Simulation summary

formula	symmetry	system	functional	remark	result	measured
Pd2Sn4Sb	R-3m	-	DFT-r2SCAN	-	ħω_p (intraband, unscreened) 6.34 eV; minimum unscreened ħω_p over polarizations 6.14 eV; lowest plasmon frequency 13.39 eV; localized surface plasmon resonance quality factor −ε1/ε2 at 633 nm 0.84; solar absorptance at zero transmittance 24 %; visible light transmittance of a 10 nm film 20 %	-
rhombohedral Be2(BO3)F	R-3c	-	DFT-r2SCAN	-	B NQCC (absolute value) 2.56 MHz; highest pure quadrupole resonance frequency of boron 1.28 MHz; Vzz at the O nucleus 6.20 ×10²¹ V/m²; ηQ(O) 0.63; O NQCC (absolute value) 3.84 MHz; highest pure quadrupole resonance frequency of oxygen 1.08 MHz	-
orthorhombic Y3Ge5	-	for T = 300 K	DFT-r2SCAN	-	force from third-order IFCs as % of that from second-order IFCs at classical thermal displacements 20; percent of heat-carrying phonon scattering due to four-phonon processes 12; percentage contribution of tunneling to thermal conductivity 24	-
trigonal Be3ZnS3Se	P3m1	-	MACE-MPA-0 (machine-learned potential)	-	elastic stiffness c44 37.79 GPa; ν_VRH 0.276; longitudinal sound velocity vl (polycrystalline) 6.514 km s⁻¹; aggregate shear-wave velocity VS 3.626 km s⁻¹; elastic Debye temperature θD 469.4 K	-
orthorhombic RbAs	Cmcm	lattice fixed to that of CsAs	DFT (LDA)	doubtful	Fermi velocity averaged over the Fermi surface 4.394 10⁵ m/s	-
ScAlO3 perovskite	-	substitutional arsenic impurity at the scandium site (As_Sc), 1-in-8 replacement	DFT-PBEsol	-	a-axis lattice constant 5.249 Å; b-axis length 7.213 Å; unit-cell edge length c 4.922 Å; average distance from the dopant site to its 8 nearest neighbors 2.367 Å; relative change in mean atomic volume 0.691 %	-
hexagonal BiSeBr	P63mc	-	DFT-HSE06	-	computed band gap Eg 1.9 eV	BiSeBr (Pnma): optical gap = 1.54 eV (light polarised E perpendicular to c)
orthorhombic CsLiZrS3	Cmcm	-	r²SCAN shifted to the HSE06 gap	-	static index of refraction (electronic only) 2.38; ε_inf 5.68; refractive index at 589 nm 2.64; birefringence in the long-wavelength limit 0.252; optical birefringence at 589 nm 0.444; threshold energy for direct absorption of 1 per micrometer 2.47 eV	-
tetragonal Ti4BTe2	I4/m	-	DFT-r2SCAN	-	11 component of the elastic stiffness tensor in Voigt notation 146 GPa; 12 component of the elastic stiffness tensor in Voigt notation 39.3 GPa; 13 component of the elastic stiffness tensor in Voigt notation 42.4 GPa; 33 component of the elastic stiffness tensor in Voigt notation 195 GPa; 44 component of the elastic stiffness tensor in Voigt notation 44.8 GPa; 66 component of the elastic stiffness tensor in Voigt notation 53.6 GPa	-
hexagonal Mg3Pt3CuZn2	P-62m	-	DFT-r2SCAN	-	mean Bader basin volume V_Bader of Mg 5.3 Å^3; mean Bader basin volume V_Bader of Pt 24.6 Å^3; mean Bader basin volume V_Bader of Cu 17.2 Å^3; mean Bader basin volume V_Bader of Zn 13.0 Å^3	-
La2NiPd	Amm2	-	DFT-r2SCAN	-	Pd 4d orbital occupancy per atom 9.2; barycentre of the filled part of the Pd 4d band referenced to the Fermi energy -3.60 eV	-
tetragonal YMg2Pd9	P4/mmm	-	DFT-r2SCAN	-	ε′(633 nm) 1.8; imaginary part of the dielectric constant at a wavelength of 633 nm 18	-